{"formula": "trigonal SrCd2F6", "sg": "P-31m", "xc": "vdW-DF3-opt2", "lowest optical phonon frequency at Γ (imaginary shown as negative) [1/cm]": 50.40}